{"compound": "CaBiS2F", "space_group": "P4/nmm", "method": "r2SCAN+rVV10", "electron effective mass in the ab plane [m0]": 0.13, "conduction-band effective mass along c [m0]": 10}
{"compound": "Pbcn W2C(010) on P63mc BeO(10-10)", "method": "r2SCAN+rVV10 with HSE06 band edges", "remark": "this method failed a lab check: a barrier's change between two metals on one substrate", "E_c − E_F at the interface [eV]": 5.26, "E_F − E_v at the interface [eV]": 4.33}
{"compound": "orthorhombic SrPdS2", "space_group": "Cmcm, No. 63", "method": "r2SCAN + spin-orbit coupling", "r2SCAN gap with SOC [eV]": 0.55}
{"compound": "Ca8N4Se", "space_group": "F-43m", "method": "r²SCAN", "remark": "signs depend on the cell's orientation", "e14 component of the piezoelectric stress tensor [C/m2]": -0.58}
{"compound": "orthorhombic InSb3", "space_group": "Cmcm, No. 63", "method": "r2SCAN+rVV10", "R at λ = 450 nm [%]": 74, "R at λ = 550 nm [%]": 70, "R at λ = 633 nm [%]": 73, "R at λ = 650 nm [%]": 73}
{"compound": "trigonal AlGeO3", "space_group": "P-31m, No. 162", "method": "Boltzmann equation in the hybrid HSE06", "max/min LTC anisotropy at 300 K (DFT-HSE06 + BTE)": 1.89, "lowest principal lattice thermal conductivity (LTC) at 300 K from an HSE06 phonon BTE calculation [W/m-K]": 29.79, "mean phonon Γ/ω (HSE06, 300 K) [%]": 0.7, "average lattice thermal conductivity at 300 K from the Boltzmann transport equation (HSE06) [W/m-K]": 47.38}
{"compound": "NaTl4Br5", "space_group": "Immm", "method": "r2SCAN+rVV10 shifted to the HSE06 gap", "threshold energy for direct absorption of 1 per micrometer [eV]": 3.06, "calculated optical absorption onset relative to E_g [eV]": 0.32, "threshold energy for direct absorption of 10 per micrometer [eV]": 3.77, "α_dir(589 nm) [per μm]": 0.00, "ideal solar conversion efficiency of a 0.5 micron thick PV cell without phonon-assisted absorption [%]": 3.5}
{"compound": "monoclinic Ba3Pd4Zn2", "space_group": "C2/m, No. 12", "method": "r²SCAN", "electron occupation of the 5p subshell per barium atom": 6.0, "normalized first moment of the occupied Ba 5p projected density of states about E_F [eV]": -13.84, "electron occupation of the 4d subshell per palladium atom": 9.7, "normalized first moment of the occupied Pd 4d projected density of states about E_F [eV]": -2.67, "electron occupation of the 3d subshell per zinc atom": 10, "normalized first moment of the occupied Zn 3d projected density of states about E_F [eV]": -7.23}
{"compound": "RaSr3F8", "space_group": "Pm-3m", "method": "r²SCAN", "average electron effective mass [m0]": 0.53}
{"compound": "PbHgMnO4", "space_group": "Imma", "method": "r2SCAN+U", "d_NN(Mn–O) [angstrom]": 2.12, "d_NN(Pb–O) [angstrom]": 2.21, "d_NN(Hg–O) [angstrom]": 2.25}
{"compound": "orthorhombic K2MnTe2", "space_group": "Ibam, No. 72", "system": "for T = 300 K", "method": "r2SCAN+rVV10", "cutoff frequency for 50% of the phonon heat transport [1/cm]": 23, "cutoff frequency for 90% of the phonon heat transport [1/cm]": 69}
{"compound": "trigonal Ba3Lu2TcO9", "space_group": "P-3m1, No. 164", "method": "r²SCAN", "average Bader charge of Ba [e]": 1.59, "average Bader charge of Lu [e]": 2.15, "average Bader charge of Tc [e]": 2.54, "average Bader charge of O [e]": -1.29}
{"compound": "tetragonal AgCuAl2Se4", "space_group": "I-42m, No. 121", "system": "p-type transport", "method": "HSE06 + spin-orbit coupling", "(S²σ/τ)_max at T = 300 K subject to abs(S) ≥ 100 μV/K [×10¹⁰ W/(m K² s)]": 9.4}
{"compound": "trigonal Rb2LiMnH6", "space_group": "P-3m1, No. 164", "method": "r²SCAN", "average Bader charge of Rb [e]": 0.81, "average Bader charge of Li [e]": 0.86, "average Bader charge of Mn [e]": 0.91, "average Bader charge of H [e]": -0.57}
{"compound": "rhombohedral Ba3YScS6", "space_group": "R-3c, No. 167", "system": "(12-32) surface, terminated by YS (out of Y2S3) over S", "method": "r2SCAN+rVV10", "filled surface-state position with respect to the VB maximum [eV]": 0.24, "direction-averaged surface stress (tensile positive) [N/m]": 0.5}
{"compound": "La6AgAu", "space_group": "I4/mmm", "method": "r²SCAN", "C11 [GPa]": 59.2, "C12 [GPa]": 28.8, "C13 [GPa]": 28.9, "C33 [GPa]": 52.5, "C44 [GPa]": 26.6, "C66 [GPa]": 24.1}
{"compound": "ZnTa2O6", "space_group": "P42/mnm", "system": "-1.5% uniaxial strain along [001]", "method": "r²SCAN", "wavenumber of the lowest-lying optical phonon at the Brillouin zone centre (negative if imaginary) [1/cm]": 28.35, "average high-frequency dielectric constant": 5.076, "orientationally averaged refractive index in the long-wavelength limit": 2.253, "linear birefringence (e-ray index minus o-ray index)": 0.071}
{"compound": "orthorhombic In5Al", "space_group": "Cmmm, No. 65", "method": "BEEF-vdW", "remark": "doubtful", "density of electronic states g(E) within roughly 0.2 eV on either side of the Fermi level [states/eV per atom]": 0.376}
{"compound": "Ni3Ge (111)/Au (111) interface", "method": "r2SCAN+rVV10", "work of separation (WoS) [J m⁻²]": 2.74, "minimum interfacial distance [angstrom]": 2.54, "work function difference (film minus the substrate) [eV]": -0.268}
{"compound": "monoclinic SrGa2O4", "space_group": "P21, No. 4", "system": "point defect V_{O}, under growth conditions most conducive to the defect, on the 2a site at (0.43, 0.17, 0.26)", "method": "r2SCAN with HSE06 band edges", "remark": "further charges may be stable", "defect formation energy ΔH_D,q (q = +2, E_F = E_V) [eV]": -3.91, "defect formation energy ΔH_D,q (q = +1, E_F = E_V) [eV]": -1.21, "defect formation energy ΔH_D,q (q = 0, E_F = E_V) [eV]": 0.69}
{"compound": "LN-type ZnTiO3", "method": "r²SCAN", "gravimetric heat capacity (T = 300 K) [J/(g K)]": 0.606}
{"compound": "TiGe2O6", "space_group": "C2/c", "system": "electrons", "method": "r2SCAN + spin-orbit coupling", "300 K Seebeck coefficient when doped to 1e+18 carriers per cubic centimeter [μV K⁻¹]": -658, "300 K Seebeck coefficient when doped to 1e+19 carriers per cubic centimeter [μV K⁻¹]": -461, "300 K Seebeck coefficient when doped to 1e+20 carriers per cubic centimeter [μV K⁻¹]": -268, "300 K Seebeck coefficient when doped to 1e+21 carriers per cubic centimeter [μV K⁻¹]": -114}
{"compound": "rhombohedral NiSe", "space_group": "R-3m, No. 166", "system": "isolated sheet, 2L", "method": "rVV10", "energy of cleavage [J m⁻²]": 0.58}
{"compound": "chalcopyrite ZnSnN2", "method": "r²SCAN", "C11 [GPa]": 195, "C12 [GPa]": 127, "C13 [GPa]": 128, "C33 [GPa]": 216, "C44 [GPa]": 104, "C66 [GPa]": 101}
{"compound": "orthorhombic In2GaBAs4", "space_group": "Pmm2, No. 25", "method": "r2SCAN+D4", "mean atomic volume [Å^3/atom]": 22.7}
{"compound": "tetragonal CaAg2Se2", "space_group": "I4/mmm, No. 139", "system": "cell parameters taken from SrAg2Se2", "method": "HSE06", "calculated minimum direct energy gap [eV]": 0.952, "median optical excitation energy [eV]": 4.632}
{"compound": "triclinic Cu4NiSi2S7", "space_group": "P1, No. 1", "method": "r²SCAN", "calculated VBM–CBM gap [eV]": 0.21}
{"compound": "triclinic AgAu2Al2", "space_group": "P-1, No. 2", "method": "r²SCAN", "C24 [GPa]": -1.1, "C25 [GPa]": 8.5, "C26 [GPa]": -3.9, "C34 [GPa]": 9.9, "C35 [GPa]": 14.2, "C36 [GPa]": -4.1}
{"compound": "monoclinic InAl2NAs2", "space_group": "Cm, No. 8", "method": "r²SCAN", "remark": "without LO-TO splitting", "highest phonon wavenumber at q = 0 (without LO–TO splitting) [1/cm]": 642}
{"compound": "rhombohedral CdHg6Te7", "space_group": "R3m, No. 160", "system": "neutral point defect Hg_{i}, 42-atom host supercell, chemical potentials taken from the elemental phases", "method": "LDA", "remark": "doubtful: it includes the strain energy of another functional's geometry", "E_form [eV]": 1.25}
{"compound": "orthorhombic K2AgBi", "space_group": "Cmcm, No. 63", "method": "HSE06 + spin-orbit coupling", "ratio of a-axis electrical conductivity to relaxation time at 600 K without doping [×10¹⁸ per Ω m s]": 0.00011, "ratio of a-axis electrical conductivity to relaxation time at 900 K without doping [×10¹⁸ per Ω m s]": 0.0069, "σ_b/τ (undoped, 600 K) [×10¹⁸ per Ω m s]": 0.00022, "σ_b/τ (undoped, 900 K) [×10¹⁸ per Ω m s]": 0.013, "undoped electrical conductivity over relaxation time along the c axis at 600 K [×10¹⁸ per Ω m s]": 0.00019, "undoped electrical conductivity over relaxation time along the c axis at 900 K [×10¹⁸ per Ω m s]": 0.013}
{"compound": "Li6AuCd5", "space_group": "Immm", "method": "r²SCAN", "average Bader charge of Li [e]": 0.85, "average Bader charge of Au [e]": -1.54, "average Bader charge of Cd [e]": -0.71}